Calculated properties

| compound | space group | functional | result |
|---|---|---|---|
| Bi2Ge3Te6 | R-3m | r2SCAN+rVV10 | average Bader volume of Bi 26.9 Å^3; average Bader volume of Ge 20.3 Å^3; average Bader volume of Te 36.2 Å^3 |
| Fe6GaGe | P4/mmm | r²SCAN | maximum on-site magnetic moment 2.67 μB; magnetic polarization J 1.83 T; absolute spin polarisation at the Fermi level 32 %; ferromagnetic stabilization energy relative to the lowest competing magnetic order 46 meV per magnetic atom |